Calculated properties

We ran r²SCAN+rVV10 on Bi8PdSr4 in Pmm2 and found that its resistivity times mean free path along worst axis is 110 ×10⁻¹⁶ Ω m².